CoNb4Si (space group I422, #97) was studied in r2SCAN, where its volume of the unit cell equals 190.9 Å³, its number of atoms in the cell equals 12 and its volume per atom equals 15.91 Å³.
Within r2SCAN, Ag8Ga2In (space group C2/m, #12) is found to have a unit cell volume (Z = 2) of 383.5 Å³ and a volume per atom of 17.43 Å³.
Within PET-OMat-S (machine-learned potential), CdCu2Sc4Zn (space group R-3m, #166) is found to have a conventional cell volume (hexagonal axes) of 453.6 Å³ and a number of formula units Z of 3.
Within MACE-MPA-0 (machine-learned potential), MoRhW2 (space group R-3m, #166) is found to have a cell volume (hexagonal axes) of 188.7 Å³ and a number of formula units Z of 3.